First-principles data

Compound  Space group  Method  Result
orthorhombic GeVTe4  Cmc2_1, #36  r²SCAN+rVV10  out-of-plane distance between a layer's outermost nuclei 7.02 angstrom; bulk interlayer spacing 7.94 angstrom; minimum interatomic separation between neighbouring layers 3.69 angstrom
orthorhombic RhCa4  Cmce, #64  r²SCAN+rVV10  out-of-plane distance between a layer's outermost nuclei 4.31 angstrom; bulk interlayer spacing 6.80 angstrom; minimum interatomic separation between neighbouring layers 4.00 angstrom
V2Te3Se  Pm  r²SCAN+rVV10  out-of-plane distance between a layer's outermost nuclei 3.48 angstrom; bulk interlayer spacing 6.34 angstrom; minimum interatomic separation between neighbouring layers 3.60 angstrom
rhombohedral Sn2HgAs2  R-3m, #166  r²SCAN+rVV10  out-of-plane distance between a layer's outermost nuclei 6.70 angstrom; layer strain upon isolation from the bulk 0.0 %; bulk interlayer spacing 9.06 angstrom; minimum interatomic separation between neighbouring layers 3.23 angstrom
rhombohedral ZnPdCaSr  R3m, #160  r²SCAN+rVV10  out-of-plane distance between a layer's outermost nuclei 3.76 angstrom; layer strain upon isolation from the bulk 0.7 %; bulk interlayer spacing 7.44 angstrom; minimum interatomic separation between neighbouring layers 4.34 angstrom
monoclinic CoNiSe4  P2/m, #10  r²SCAN+rVV10  out-of-plane distance between a layer's outermost nuclei 2.69 angstrom; bulk interlayer spacing 4.99 angstrom; minimum interatomic separation between neighbouring layers 3.10 angstrom
monoclinic InTeBr  P2_1/c, #14  r²SCAN+rVV10  out-of-plane distance between a layer's outermost nuclei 4.20 angstrom; bulk interlayer spacing 6.53 angstrom; minimum interatomic separation between neighbouring layers 3.87 angstrom
orthorhombic ScSBr  Pmmn, #59  r²SCAN+rVV10  out-of-plane distance between a layer's outermost nuclei 5.83 angstrom; bulk interlayer spacing 7.94 angstrom; minimum interatomic separation between neighbouring layers 3.83 angstrom
monoclinic Y2NBr3  C2/m, #12  r²SCAN+rVV10  out-of-plane distance between a layer's outermost nuclei 5.78 angstrom; bulk interlayer spacing 8.10 angstrom; minimum interatomic separation between neighbouring layers 3.65 angstrom
monoclinic PuLiBr4  P2/m, #10  r²SCAN+rVV10  out-of-plane distance between a layer's outermost nuclei 3.23 angstrom; bulk interlayer spacing 6.24 angstrom; minimum interatomic separation between neighbouring layers 3.91 angstrom